Within r2SCAN with HSE06 band edges, Cd vacancy in K2CdO2 (Pbcn) is found to have a (0/+1) level relative to the valence band maximum of 0.86 eV, a (0/+1) level's depth below the conduction band minimum of 1.87 eV, a (-2/-1) level relative to the valence band maximum of 1.85 eV and a (-2/-1) level's depth below the conduction band minimum of 0.88 eV.
Within DFT (r2SCAN), monoclinic Sc₄SiAsSe₂ (P2/m) is found to have a rigidity modulus of 57.3 GPa, an E of 140 GPa, a negative ratio of transverse to axial strain of 0.22, a ρ of 4.45 g/cm3, a bulk modulus B of 84.8 GPa and a universal elastic anisotropy index of 0.34.
Ag vacancy in Ba2AgSi3 (Fddd) (in the growth that favours it most) was studied in r2SCAN with HSE06 band edges, where its defect formation energy at the valence band maximum (q = 0) equals 0.52 eV and its defect formation energy at the valence band maximum (q = -1) equals 0.52 eV.
monoclinic ZnH₄C₄O₄ (C2) was studied in r2SCAN shifted to the HSE06 gap, where its refractive index (589 nm, 12° from c) equals 1.52, its refractive index along the b axis at 589 nm equals 1.57 and its index of refraction at 589 nm along a principal axis tilted 31° from a equals 1.68.